Calculated properties

Calculations on IrBeB3 in Pmn21 with HSE06 hybrid DFT yield a net magnetic moment per formula unit of 0.00 μB. Calculations on SrFeBe$_{2}$H$_{8}$ in No. 164 with r2SCAN meta-GGA yield a net moment of 0.00 μB/formula unit.